## PdV (Pm-3m)
HSE06 hybrid DFT results
remark: doubtful
spin polarization around the Fermi energy: 42.52 %

## MnP₂Se₂ (P3̄m1)
rev-vdW-DF2 results
remark: doubtful
spin polarization around the Fermi energy: -24.51 %

## Mn2ZrGe2 (I4/mmm), (100) surface, 5.6 Å film
DFT (PBEsol) results
spin polarization around the Fermi energy: -4.76 %
maximum local spin moment: 2.795 μ_B